{"formula": "CaTl3Rb3Br8", "sg": "R-3m", "xc": "DFT (r2SCAN)", "r2SCAN band gap without spin-orbit coupling [eV]": 3.94}
{"formula": "Y2CaSi3O10", "sg": "P-1", "xc": "DFT (r2SCAN)", "r2SCAN band gap without spin-orbit coupling [eV]": 5.75}
{"formula": "SrBa4H10", "sg": "R-3m", "xc": "DFT (r2SCAN)", "r2SCAN band gap without spin-orbit coupling [eV]": 1.47}
{"formula": "N3SO2F (fluorosulfuryl azide)", "sg": "Cc", "xc": "DFT (r2SCAN)", "r2SCAN band gap without spin-orbit coupling [eV]": 4.90}
{"formula": "C16H12O5Zn", "sg": "P2/c", "xc": "DFT (r2SCAN)", "r2SCAN band gap without spin-orbit coupling [eV]": 2.08}
{"formula": "ZnTl3K3F8", "sg": "R-3m", "xc": "DFT (r2SCAN)", "r2SCAN band gap without spin-orbit coupling [eV]": 3.99}
{"formula": "AlOBr (aluminum oxybromide)", "sg": "Pca21", "xc": "DFT (r2SCAN)", "r2SCAN band gap without spin-orbit coupling [eV]": 3.74}
{"formula": "Ca4Te2SeS", "sg": "P2/m", "xc": "DFT (r2SCAN)", "r2SCAN band gap without spin-orbit coupling [eV]": 1.80}
{"formula": "PdSBr2", "sg": "P-1", "xc": "DFT (r2SCAN)", "r2SCAN band gap without spin-orbit coupling [eV]": 1.28}
{"formula": "LaBaLiBr6", "sg": "P-31c", "xc": "DFT (r2SCAN)", "r2SCAN band gap without spin-orbit coupling [eV]": 4.47}
{"formula": "Mo2RuSe4", "sg": "P1", "lab value": "Mo2RuSe4 (Chevrel phase, R-3): band gap 1.3 eV", "xc": "DFT (r2SCAN)", "r2SCAN band gap without spin-orbit coupling [eV]": 0.61}
{"formula": "MgLiRbSe2", "sg": "C2/m", "xc": "DFT (r2SCAN)", "r2SCAN band gap without spin-orbit coupling [eV]": 3.23}